## CuSnBiSb in Pm
PBEsol results
volume of the conventional unit cell: 241.3 Å³
number of formula units Z: 2

## Sr6NiPt in P312
SevenNet-l3i5 (machine-learned potential) results
volume of the conventional unit cell: 344.5 Å³
number of atoms in the cell: 8

## tetragonal MnCrSbO6 in P4_2nm
r²SCAN+U results
volume of the conventional unit cell (18 atoms): 184.9 Å³

## β-Gd2Mo3O12 in P-42_1m
r2SCAN results
volume of the conventional unit cell: 590.2 Å³
number of formula units Z: 2

## orthorhombic TiRhPdCu in Pmmm
SCAN+rVV10 results
volume of the conventional unit cell (4 atoms): 53.82 Å³

## orthorhombic Co3Ga2B3 in Cmcm
r2SCAN results
volume of the conventional unit cell (32 atoms): 324.2 Å³

## Ti5Ru6Al in Immm
PET-OMat-S (machine-learned potential) results
volume of the conventional unit cell (24 atoms): 346.6 Å³

## orthorhombic PtRh3Al in Imm2
vdW-DF-cx results
volume of the conventional unit cell (Z = 2): 139.2 Å³
volume per atom: 13.92 Å³

## Ag3BiI6 in C2/m
r²SCAN+rVV10 results
volume of the conventional unit cell: 676.0 Å³
number of formula units Z: 2

## rhombohedral GaScO3 in R3c
WC results
volume of the conventional unit cell (hexagonal axes): 321.3 Å³
number of formula units Z: 6

## tetragonal BaAg2Al6 in P4/mmm
r2SCAN results
volume of the conventional unit cell (Z = 1): 184.5 Å³

## La6Pt4Sn3 in I4/mcm
r2SCAN results
volume of the conventional unit cell (Z = 4): 1452 Å³
volume per atom: 27.93 Å³